Calculated properties

## MgGa4O7 (space group C2/c), interstitial H
r2SCAN with HSE06 band edges results
transition level ε(-/+) measured from the VBM: 4.17 eV
transition level ε(-/+) measured down from the CBM: 0.34 eV